DFT results

r²SCAN+rVV10 with HSE06 band edges predicts that the P42/mnm SnO2(110)/F-43m SiGe(110) heterointerface has a valence band lineup (SnO2 measured from SiGe) of -3.16 eV and a conduction band lineup (SnO2 measured from SiGe) of -1.31 eV.

r²SCAN+rVV10 with HSE06 band edges predicts that P63mc BeO(0001)A on P63mc ZnO(10-10) has a valence band lineup (BeO measured from ZnO) of -0.983 eV and a conduction band lineup (BeO measured from ZnO) of 6.09 eV.

r²SCAN+rVV10 with HSE06 band edges gives the Pm-3m KMgF3(100)/I41/a SrWO4(001) heterointerface a valence band lineup (KMgF3 measured from SrWO4) of -0.587 eV and a conduction band lineup (KMgF3 measured from SrWO4) of 3.26 eV.

r²SCAN+rVV10 with HSE06 band edges predicts that the R-3c InF3(01-12)/Pnma LaBO3(100) heterointerface, fit 2 has a valence band lineup (InF3 measured from LaBO3) of -2.79 eV and a conduction band lineup (InF3 measured from LaBO3) of -3.08 eV.

r²SCAN+rVV10 with HSE06 band edges predicts that the F-43m ZnTe(110)/Pnma P2O5(100) heterointerface has a valence band lineup (ZnTe measured from P2O5) of 5.60 eV and a conduction band lineup (ZnTe measured from P2O5) of 0.02 eV.

r²SCAN+rVV10 with HSE06 band edges predicts that Pa-3 PtP2(100) on F-43m SiGe(110) has a valence band lineup (PtP2 measured from SiGe) of -0.58 eV and a conduction band lineup (PtP2 measured from SiGe) of 0.17 eV.

r²SCAN+rVV10 with HSE06 band edges gives the C2/c Y2SiO5(11-1)/Fddd RuAl2(001) heterointerface, fit 2 a valence band lineup (Y2SiO5 measured from RuAl2) of -4.68 eV and a conduction band lineup (Y2SiO5 measured from RuAl2) of 1.29 eV.

r²SCAN+rVV10 with HSE06 band edges gives the Cc Cu2SiSe3(010)/C2221 Y3TaO7(100) heterointerface a valence band lineup (Cu2SiSe3 measured from Y3TaO7) of 2.50 eV and a conduction band lineup (Cu2SiSe3 measured from Y3TaO7) of -1.15 eV.

r²SCAN+rVV10 with HSE06 band edges gives the P63/m Si3N4(10-10)/Pnma Sn2S3(001) heterointerface a valence band lineup (Si3N4 measured from Sn2S3) of -1.96 eV and a conduction band lineup (Si3N4 measured from Sn2S3) of 2.61 eV.

r²SCAN+rVV10 with HSE06 band edges predicts that the Aea2 Si2CN4(100)/Pmc21 ScAlN2(110) [wurtzite (10-10)] heterointerface has a valence band lineup (Si2CN4 measured from ScAlN2) of -0.817 eV and a conduction band lineup (Si2CN4 measured from ScAlN2) of 0.742 eV.

r²SCAN+rVV10 with HSE06 band edges gives the P41212 MgAs4(100)/Ia-3 Gd2O3(110) heterointerface (remark: 4f levels left out) a valence band lineup (MgAs4 measured from Gd2O3) of 2.62 eV and a conduction band lineup (MgAs4 measured from Gd2O3) of -1.37 eV.

r²SCAN+rVV10 with HSE06 band edges predicts that the Fm-3m MgS(100)/P-4m2 AlInAs2(001) [zincblende (100)] heterointerface has a valence band lineup (MgS measured from AlInAs2) of -1.65 eV and a conduction band lineup (MgS measured from AlInAs2) of 0.79 eV.